Calculations on rhombohedral HgPbAg2Cl6 (R3) with r2SCAN+rVV10 yield an E_above_hull of 47 meV atom⁻¹, a cohesive energy per atom of 2.72 eV/atom, a theoretical density of 5.40 g/cc and a ΔHf (incl. SOC) of -0.878 eV/atom.
Calculations on tetragonal Bi2SnGa2 (I4/mmm) with r2SCAN+rVV10 yield a real part of the dielectric function at 633 nm of -39 and an Im(ε) at 633 nm of 29.
With r2SCAN+rVV10, we obtain for C5H6N4OS (C2/c) an O-site Vzz of -12.7 ×10²¹ V/m², a ηQ(O) of 0.85, an absolute value of the nuclear quadrupole coupling constant of oxygen of 7.89 MHz, a highest-frequency O NQR line of 2.14 MHz, a S-site Vzz of 19.6 ×10²¹ V/m² and a ηQ(S) of 0.84.
Calculations on tetragonal AlFe2O4 (P4_122) with r2SCAN+U yield a mean atomic volume of 10 Å³/atom.
Calculations on a tetragonal RhTi2(001) slab (I4/mmm) (14.5 Å thick film) with DFT-r2SCAN yield a surface energy of 2.8 J/m2.
With r2SCAN+D3(BJ)-ATM, we obtain for VTlF2 (R-3m) (remark: doubtful: it includes the strain energy of another functional's geometry) a formation energy of -2.1 eV/atom.
Calculations on the (010) surface of Ta17C9N10 (C2/m) with DFT-r2SCAN yield a surface energy of 1.5 J/m2.
Calculations on tetragonal Ga2AuNiBa (P4/nmm) with DFT-r2SCAN yield a reflectance at a wavelength of 450 nm of 51 %, a reflectance at a wavelength of 550 nm of 58 %, a reflectance at a wavelength of 633 nm of 64 % and a reflectance at a wavelength of 650 nm of 66 %.
With r2SCAN + SOC, we obtain for orthorhombic Fe5WV6 (Immm) a dimensionless magnetic hardness (κ) of 2.62, a theoretical maximum energy product of 14 kJ/m³ and a spin contribution to the magnetization of 0.27 T.
With r2SCAN+U+rVV10, we obtain for NiAl2Cl8 (C2/c) (at 300 K) a median free path of the heat carriers of 10 nm, a median heat-carrier speed of 1.9 km s⁻¹ and a median τ of heat-carrying phonons of 5.1 ps.
With r2SCAN+rVV10, we obtain for triclinic C11H9NO2 (P-1) an electron DOS mass mde of 4.4 mₑ, a NC (300 K) of 2.3e+20 cm^-3, an E_CB2 − E_CB1 of 0.25 eV, an effective mass of a hole (m*h) of 6.3 mₑ, a hole DOS mass mdh of 7.9 mₑ and a 300 K effective density of valence-band states NV of 5.5e+20 cm^-3.
Calculations on tetragonal Ga2NbTa2 (P4/mbm) with PET-OMat-S (machine-learned potential) yield a Hill shear modulus of 102.2 GPa, a Young's modulus E in the Hill approximation of 257.2 GPa, an elastic stiffness c11 of 290.1 GPa, an elastic stiffness c12 of 135.7 GPa, an elastic stiffness c13 of 115.0 GPa and an elastic stiffness c33 of 283.6 GPa.